pyrite lithium superoxide, at 10 GPa
functional: r²SCAN
lattice constant a: 4.571 Å
mass per unit volume: 2.708 g/cc
mean distance to the closest neighbouring atom: 1.549 Å
smallest first-neighbour distance of oxygen: 1.334 Å
longest O–neighbour distance in the first coordination sphere: 1.334 Å
volume change: -12.03 %